crystal & symmetry & functional & result \\
\hline
Tl₄Sr₈RhNb₁₀ReO₄₀ & #83 & r2SCAN & unit cell volume 930.6 Å³; number of formula units Z 1 \\
LaPd₂Zn₂ & #139 & r2SCAN & conventional cell volume 194.4 Å³; number of atoms in the cell 10; volume per atom 19.44 Å³ \\
PbPt₂I₆ & #2 & r²SCAN+rVV10 & conventional cell volume (Z = 1) 326.1 Å³ \\
InSe & #160 & PBE+D3(BJ) & unit-cell volume (hexagonal axes) 348.4 Å³; number of atoms in the cell 12 \\
TiO₂(B) & #12 & PBEsol & unit-cell volume 284.3 Å³; number of atoms in the cell 24 \\
Ti₂TaGe₂Si₄ & #21 & optPBE-vdW & unit-cell volume 273.4 Å³; number of atoms in the cell 18 \\
CdHgS2 & Pmn21 & Stillinger-Weber (force field) & cell volume V (8 atoms) 199.8 Å³ \\
tetragonal SrZrO₃ & #140 & PBEsol & conventional cell volume 279.1 Å³; number of formula units Z 4 \\
Sc₃In₅BAl₃N₁₂ & #157 & r²SCAN+D3(BJ)-ATM & unit cell volume 308.6 Å³; number of formula units Z 1 \\
V₂CrGe₆ & #21 & r2SCAN & unit cell volume 261.4 Å³; number of formula units Z 2; volume per atom 14.52 Å³ \\
In4SbS8 & Cm & PBEsol & conventional cell volume (26 atoms) 640.4 Å³ \\
La₄S₂Br₃ & #164 & vdW-DF3-opt2 & volume of the conventional unit cell (Z = 1) 255.1 Å³; volume per atom 28.34 Å³ \\
HfTaPdSb₃ & #24 & LDA & volume of the unit cell (Z = 4) 487.3 Å³ \\
InP & - & WC & unit cell volume (8 atoms) 203.2 Å³ \\
Sr2HfZrP4 & P2/m & r2SCAN & unit cell volume (8 atoms) 183.4 Å³; volume per atom 22.92 Å³ \\
C14 ScOs₂ & - & PBEsol & cell volume (Z = 4) 195.4 Å³; volume per atom 16.28 Å³ \\